Computed values

Within rSCAN, trigonal ZrTi2Pd3Si3 [P3m1, No. 156] is found to have a computed band-gap energy of 0.86 eV.

Within DFT (r2SCAN), trigonal Y6NiSi2S14 [P3, No. 143] (T = 600 K) is found to have a κ_L ∥ a (within one 100 nm grain) of 0.87 W/(m·K), a single-grain lattice thermal conductivity κ_l (b axis, 100 nm grain) of 0.87 W/(m·K) and a single-grain lattice thermal conductivity κ_l (c axis, 100 nm grain) of 0.94 W/(m·K).